Calculations on Cs2Co4Se3S (Amm2) with PBEsol+DMFT yield an electronic heat capacity coefficient γ of 60.32 mJ/(mol K²).

With PBEsol+DMFT, we obtain for the (11-20) surface of Ba2RhNi (R3m) (4.2 Å film) an electronic heat capacity coefficient γ of 28.536 mJ/(mol K²).

Calculations on Nb$_3$B$_4$ (Immm, No. 71) with PBEsol+DMFT yield an electronic heat capacity coefficient γ of 5.187 mJ/(mol K²).

With PBEsol+DMFT, we obtain for FeRu2 (I4/mmm) an electronic heat capacity coefficient γ of 16.215 mJ/(mol K²).

With PBEsol+DMFT, we obtain for Hf$_3$Rh$_2$In$_3$ (P$\bar{6}$2m, No. 189) an electronic heat capacity coefficient γ of 7.008 mJ/(mol K²).

With PBEsol+DMFT, we obtain for L12 TaCo$_3$ (biaxially strained by +0.75% in the (001) plane) an electronic heat capacity coefficient γ of 11.724 mJ/(mol K²).

Calculations on Ti6Co4CuAg (I4/mmm) with PBEsol+DMFT yield an electronic heat capacity coefficient γ of 61.86 mJ/(mol K²).

Calculations on PtCoNiCu$_3$ (Cm, No. 8) with PBEsol+DMFT yield an electronic heat capacity coefficient γ of 86.94 mJ/(mol K²).